Simulation summary

beta-Ti3Au by PBEsol+DMFT -> coefficient of the T-linear term in the electronic heat capacity 10.644 mJ/(mol K²)
Ta4FeGe [P4/mcc] by r2SCAN meta-GGA -> energy above hull (E_hull) 44 meV/atom, cohesive energy of the solid 6.93 eV per atom, electronic density of states at the Fermi level N(E_F) 0.57 per eV per atom, γ_band 8.04 mJ/(mol K²), density ρ 14.45 g cm⁻³, formation energy with SOC -0.216 eV per atom
Ta2NbIr [Fm-3m, cubic] by r2SCAN meta-GGA -> energy above hull (E_hull) 80 meV/atom, cohesive energy of the solid 7.81 eV per atom, electronic density of states at the Fermi level N(E_F) 0.28 per eV per atom, γ_band 2.60 mJ/(mol K²), density ρ 16.12 g cm⁻³, formation energy with SOC -0.468 eV per atom
Zr3Ni2AuZn3 [P-62m, hexagonal] by r2SCAN meta-GGA -> energy above hull (E_hull) 0.0 meV/atom, cohesive energy of the solid 4.28 eV per atom, electronic density of states at the Fermi level N(E_F) 0.57 per eV per atom, γ_band 12.15 mJ/(mol K²), density ρ 8.85 g cm⁻³, formation energy with SOC -0.488 eV per atom
Hg3BeTe4 [P-43m] by r2SCAN+rVV10 -> constant-volume heat capacity at 50 K 104.8 J/(mol K), constant-volume heat capacity at 100 K 152.0 J/(mol K), constant-volume heat capacity at 200 K 180.8 J/(mol K), constant-volume heat capacity at 298 K 189.6 J/(mol K), constant-volume heat capacity at 600 K 196.8 J/(mol K), constant-volume heat capacity at 1000 K 198.4 J/(mol K)
Cr5Rh6Ir [Immm] by r2SCAN meta-GGA -> cohesive energy of the solid 4.93 eV per atom, electronic density of states at the Fermi level N(E_F) 0.82 per eV per atom, γ_band 23.2 mJ/(mol K²), density ρ 10.88 g cm⁻³, formation energy with SOC -0.167 eV per atom
amorphous Ti85Pb15 oxide by r2SCAN+rVV10 (remark: a learned potential made the glass) -> S_vib at room temperature 2.32 k_B per atom, zero point energy E_ZP 70.4 meV/atom
CaCu3O4 [Cmmm, orthorhombic] by r2SCAN meta-GGA -> vibrational entropy at 50 K 13.6 J/(mol K), vibrational entropy at 100 K 48.8 J/(mol K), vibrational entropy at 200 K 122.4 J/(mol K), vibrational entropy at 298 K 182.4 J/(mol K), vibrational entropy at 600 K 307.2 J/(mol K), vibrational entropy at 1000 K 405.6 J/(mol K)
LiGa(NH2)4 [P2_1, monoclinic] by r2SCAN+rVV10 -> constant-volume heat capacity at 50 K 31 J/(mol K), constant-volume heat capacity at 100 K 69 J/(mol K), constant-volume heat capacity at 200 K 130 J/(mol K), constant-volume heat capacity at 298 K 172 J/(mol K), constant-volume heat capacity at 600 K 235 J/(mol K), constant-volume heat capacity at 1000 K 273 J/(mol K)
Ca2Au2Sn [P4/mbm] by r2SCAN meta-GGA -> energy above hull (E_hull) 46 meV/atom, cohesive energy of the solid 3.64 eV per atom, electronic density of states at the Fermi level N(E_F) 0.35 per eV per atom, γ_band 4.15 mJ/(mol K²), density ρ 8.14 g cm⁻³, formation energy with SOC -0.785 eV per atom
HfTiNbSn [P4mm] by PBEsol+DMFT -> coefficient of the T-linear term in the electronic heat capacity 7.648 mJ/(mol K²)
CuCr2PuO8 [Cmmm, orthorhombic] by r2SCAN+U -> energy above hull (E_hull) 99 meV/atom, electronic density of states at the Fermi level N(E_F) 0.38 per eV per atom, γ_band 10.8 mJ/(mol K²), density ρ 6.88 g cm⁻³, formation energy with SOC -2.062 eV per atom
Ti2PdAu6 [C2/m, monoclinic] by r2SCAN meta-GGA -> energy above hull (E_hull) 52 meV/atom, cohesive energy of the solid 4.11 eV per atom, electronic density of states at the Fermi level N(E_F) 0.56 per eV per atom, γ_band 11.79 mJ/(mol K²), density ρ 15.23 g cm⁻³, formation energy with SOC -0.352 eV per atom
Ge3F8 [P2_1/c, monoclinic] by r2SCAN+rVV10 -> constant-volume heat capacity at 50 K 52 J/(mol K), constant-volume heat capacity at 100 K 117 J/(mol K), constant-volume heat capacity at 200 K 195 J/(mol K), constant-volume heat capacity at 298 K 230 J/(mol K), constant-volume heat capacity at 600 K 262 J/(mol K), constant-volume heat capacity at 1000 K 270 J/(mol K)
Ca2Rh5InSi2 [P4/mbm, tetragonal] by r2SCAN meta-GGA -> energy above hull (E_hull) 0.0 meV/atom, cohesive energy of the solid 5.16 eV per atom, electronic density of states at the Fermi level N(E_F) 0.35 per eV per atom, γ_band 8.2 mJ/(mol K²), density ρ 7.69 g cm⁻³
Sr4InN [Cmcm, orthorhombic] by r2SCAN+rVV10 -> energy above hull (E_hull) 24 meV/atom, cohesive energy of the solid 3.11 eV per atom, electronic density of states at the Fermi level N(E_F) 0.50 per eV per atom, γ_band 7.02 mJ/(mol K²), density ρ 4.06 g cm⁻³
Ba2Sb [Cmcm, orthorhombic] by r2SCAN+rVV10 -> energy above hull (E_hull) 65 meV/atom, cohesive energy of the solid 3.47 eV per atom, electronic density of states at the Fermi level N(E_F) 0.28 per eV per atom, γ_band 2.01 mJ/(mol K²), density ρ 4.92 g cm⁻³, formation energy with SOC -1.059 eV per atom [experiment: Ba2Sb (La2Sb type, I4/mmm): density = 5.23 g/cm³ (X-ray diffraction)]
ScMnFe2C [P4/mmm] by r2SCAN meta-GGA -> energy above hull (E_hull) 219 meV/atom, cohesive energy of the solid 4.88 eV per atom, electronic density of states at the Fermi level N(E_F) 0.59 per eV per atom, γ_band 6.95 mJ/(mol K²), density ρ 5.83 g cm⁻³
Ba4PtHgI2 [P2/m, monoclinic] by r2SCAN+rVV10 -> energy above hull (E_hull) 19 meV/atom, cohesive energy of the solid 3.52 eV per atom, electronic density of states at the Fermi level N(E_F) 0.30 per eV per atom, γ_band 5.68 mJ/(mol K²), density ρ 6.08 g cm⁻³, formation energy with SOC -1.183 eV per atom
Sr2NiPd3Ga4 [P-4m2] by r2SCAN meta-GGA -> energy above hull (E_hull) 46 meV/atom, cohesive energy of the solid 3.84 eV per atom, electronic density of states at the Fermi level N(E_F) 0.50 per eV per atom, γ_band 11.8 mJ/(mol K²), density ρ 7.11 g cm⁻³
MnFeB2 [Pmc21] by PBEsol+DMFT -> coefficient of the T-linear term in the electronic heat capacity 38.280 mJ/(mol K²)
NiFeTeO6 [P4_2nm, tetragonal] by r2SCAN+U -> constant-volume heat capacity at 50 K 14.4 J/(mol K), constant-volume heat capacity at 100 K 57.6 J/(mol K), constant-volume heat capacity at 200 K 127.8 J/(mol K), constant-volume heat capacity at 298 K 166.5 J/(mol K), constant-volume heat capacity at 600 K 207.0 J/(mol K), constant-volume heat capacity at 1000 K 217.8 J/(mol K)
MgAl2GeN4 [Pmn2_1, orthorhombic] by r2SCAN, harmonic -> upper-to-lower edge frequency ratio of the lowest phonon band gap (r2SCAN, 1 if no gap) 1.01, r2SCAN-calculated energy of zero-point motion 90.9 meV/atom, S_vib(298 K, r2SCAN) 95.2 J/(mol K)
Zr4Ti2Ga3C3 [C2/c, monoclinic] by r2SCAN meta-GGA -> energy above hull (E_hull) 38 meV/atom, cohesive energy of the solid 6.12 eV per atom, electronic density of states at the Fermi level N(E_F) 0.42 per eV per atom, γ_band 11.9 mJ/(mol K²), density ρ 6.22 g cm⁻³
InGaAl2Sb4 [Amm2, orthorhombic] by DFT (PBEsol) -> frequency of the lowest Γ-point optical mode (negative values denote imaginary frequencies) 30.76 cm⁻¹, mean coefficient of linear thermal expansion at room temperature 5.066 ×10⁻⁶ K⁻¹, Grüneisen constant γ at room temperature 0.596, Cp (300 K) 187.84 J/(mol K), entropy (298.15 K) 298.08 J/(mol K)
amorphous C52Si24H19O5 at 2.405 g/cm³ by r2SCAN+rVV10 (remark: a learned potential made the glass) -> S_vib at room temperature 0.980 k_B per atom, zero point energy E_ZP 157 meV/atom
Ba2Pb2TaNb3O12 [I4mm, tetragonal] by PBEsol+DMFT -> coefficient of the T-linear term in the electronic heat capacity 21.54 mJ/(mol K²)
CaRuF6 [R-3, rhombohedral] by r2SCAN meta-GGA -> constant-volume heat capacity at 50 K 40.0 J/(mol K), constant-volume heat capacity at 100 K 88.0 J/(mol K), constant-volume heat capacity at 200 K 142.4 J/(mol K), constant-volume heat capacity at 298 K 167.2 J/(mol K), constant-volume heat capacity at 600 K 189.6 J/(mol K), constant-volume heat capacity at 1000 K 196.0 J/(mol K)
TiAsH [F-43m, cubic] by PBEsol+DMFT -> coefficient of the T-linear term in the electronic heat capacity 3.342 mJ/(mol K²)
Ru2Si3 [Pbcn, orthorhombic] by r2SCAN, harmonic -> upper-to-lower edge frequency ratio of the lowest phonon band gap (r2SCAN, 1 if no gap) 1.07, r2SCAN-calculated energy of zero-point motion 51.8 meV/atom, S_vib(298 K, r2SCAN) 110.5 J/(mol K)
Al3Ga3P4As2 [P3m1, trigonal] by DFT (PBEsol) -> frequency of the lowest Γ-point optical mode (negative values denote imaginary frequencies) 45.26 cm⁻¹, orientationally averaged electronic relative permittivity ε_r,∞ 10.07, mean coefficient of linear thermal expansion at room temperature 3.130 ×10⁻⁶ K⁻¹, Grüneisen constant γ at room temperature 0.441, Cp (300 K) 261.0 J/(mol K), entropy (298.15 K) 328.2 J/(mol K)
Li3AlSiO5 [Pna2_1, orthorhombic] by r2SCAN meta-GGA -> vibrational entropy at 50 K 3 J/(mol K), vibrational entropy at 100 K 19 J/(mol K), vibrational entropy at 200 K 72 J/(mol K), vibrational entropy at 298 K 127 J/(mol K), vibrational entropy at 600 K 263 J/(mol K), vibrational entropy at 1000 K 381 J/(mol K)